First-principles data

[GGA-PBEsol] MnFeZnAl₃ (I4/mmm): minimum optical phonon frequency ω_min at the Γ point (imaginary modes negative) = 91.21 cm^-1